First-principles data

Crystal & Space group & Functional & Remark & Result \\
\hline
copper silicide Cu₇Si₃ & Im3̄m & r2SCAN & - & total spin moment per formula unit 0.00 μB \\
orthorhombic NiSi & Pnma & PBEsol & - & total moment μ_tot 0.00 μB per formula unit \\
Gd-Rh-Zn compound GdRhZn₂ & I4/mmm & r2SCAN & - & magnetic moment 0.00 μB per formula unit \\
nickel cobalt oxide NiCoO₂ & P4/mmm & r2SCAN+U & - & magnetic moment per formula unit 0.00 μB \\
cobalt chromium sulfide Co₂CrS₆ & Pnnm & PBE & - & net magnetic moment 0.00 μB per formula unit \\
LaIrSbO₆ & P312 & SCAN & - & total moment μ_tot 1.02 μB per formula unit \\
strontium tin oxide Sr₂Sn₃O₈ & P6₃mc & r2SCANh & - & total magnetic moment 0.00 μB/formula unit \\
Ag₇PSe₆ & P2₁3 & r2SCAN & - & magnetic moment 0.00 μB/formula unit \\
RhAg & Pm-3m & HSE12 & another spin order may be lower & total moment μ_tot 1.22 μB per formula unit \\
yttrium manganese aluminum oxide YMn₃Al₄O₁₂ & Im3̄ & PBEsol & not the ground state & magnetic moment 12.0 μB per formula unit \\
strontium manganese tin oxide Sr₂MnSnO₆ & R3̄ & r2SCAN & - & magnetic moment per formula unit 0.00 μB \\
Fe2C & I4/mcm & PBEsol+SOC & another spin order may be lower & total magnetic moment 3.55 μB per formula unit \\
Fe-Pt-Ni compound Fe₅Pt₃Ni₂ & P4/mmm & PBEsol & another spin order may be lower & net moment 16.02 μB/formula unit \\
Na2MnO3 & C2/m & r2SCAN+rVV10 & - & magnetic moment per formula unit 0.00 μB \\
BiSbO₄ & P2/c & r2SCAN & - & magnetic moment 0.00 μB per formula unit \\
2H-LiTaS₂ & - & r2SCAN+rVV10 & - & total magnetic moment per formula unit 0.00 μB \\
CaTb3Y12N16 & Im-3m & r2SCAN & 4f moments left out & total spin moment 0.00 μB/formula unit \\
Fe6ZnGe & P4/mmm & PBEsol+SOC & another spin order may be lower & net magnetic moment 14.00 μB per formula unit \\
vanadium cobalt arsenide V₄Co₅As₅ & I4̄ & r2SCAN & - & magnetic moment 0.00 μB per formula unit \\
Mn-Co-Zn compound MnCoZn₂ & P4/mmm & HSEsol & another spin order may be lower & net magnetic moment per f.u. 5.54 μ_B \\
magnesium iron oxide MgFe₂O₄ & Fd3̄m & r2SCAN & not the ground state & net magnetic moment per f.u. 10.00 μ_B \\
hafnium telluride HfTe & P4/nmm & r2SCAN+D4 & - & magnetic moment 0.00 μB/formula unit \\
AgInP₂Se₆ & P3̄1c & r2SCAN+rVV10 & - & magnetic moment 0.00 μB per formula unit \\
scandium nickel tantalum oxide ScNi₂TaO₆ & R3 & MGGAC & - & total magnetic moment 0.00 μB per formula unit \\